{"compound": "orthorhombic ScSb₃S₆", "space_group": "Pnma, no. 62", "method": "r2SCAN+rVV10", "ρ [g cm⁻³]": 4.24, "signed distance to the hull of all other phases (positive above) [meV atom⁻¹]": 48, "atomization energy per atom [eV per atom]": 3.85}
{"compound": "Heusler Co₂MnGa", "method": "r²SCAN", "ρ [g cm⁻³]": 8.80, "signed distance to the hull of all other phases (positive above) [meV atom⁻¹]": 1, "atomization energy per atom [eV per atom]": 4.10, "D(E_F) [per eV per atom]": 0.60}
{"compound": "monoclinic Y₂HfMo₂Ge₄", "space_group": "P2₁/c, no. 14", "method": "r²SCAN", "ρ [g cm⁻³]": 8.38, "signed distance to the hull of all other phases (positive above) [meV atom⁻¹]": 2, "atomization energy per atom [eV per atom]": 5.28, "D(E_F) [per eV per atom]": 0.22}
{"compound": "trigonal ordered W₀.₅Mo₀.₅S₂", "space_group": "P3̄m1, no. 164", "method": "r2SCAN+rVV10", "ρ [g cm⁻³]": 6.18, "signed distance to the hull of all other phases (positive above) [meV atom⁻¹]": 6, "atomization energy per atom [eV per atom]": 5.40}